Computed values

| compound | space group | method | remark | formation energy referenced to the Pmmm phases of Mg2La4HgSn and Ag2La4HgSn [meV atom⁻¹] |
|---|---|---|---|---|
| MgAgLa4HgSn | Pmmm | OFR2 | doubtful: the cell and its end members may not have kept one structure | 17.88 |